r2SCAN predicts that a Ru2 Sc1 Ta1(001) slab (P4/mmm, #123) (terminated by half a plane of Sc, with Ru beneath) has a surface energy of 2.57 J/m². r²SCAN+rVV10 gives Ga1 N6 P3 (Fdd2, #43) a net moment of 0.00 μB per atom.